Formula & Space group & Theory & Volume of the conventional unit cell [Å³] & Number of atoms in the cell & Volume per atom [Å³] \\
\hline
FeIr4In3 & No. 123 & r²SCAN & 127.9 & 8 & 15.98 \\